Simulation summary

Compound  Symmetry  Case  observed  Functional  Result
LuSBr  Pmmn  in the TbSBr lattice  -  hybrid DFT (HSE06)  theoretical E_g 4.01 eV
Au3Ga2B  Pmm2  -  -  r²SCAN-L  volume per atom 16.8 Å3/atom
C9H18S2Te  P21  -  -  r²SCAN+rVV10  bulk modulus 12 GPa
MnTiO3 (manganese titanate)  C2/m  -  MnTiO3 (MnTiO3 II (corundum structure)): Curie-Weiss temperature -175 K (powder, magnetic susceptibility); MnTiO3 (R-3): Néel temperature 65 K  r²SCAN+U  critical temperature for antiferromagnetic order 12 K; mean-field ordering temperature 35 K; Curie-Weiss temperature θ_CW -39 K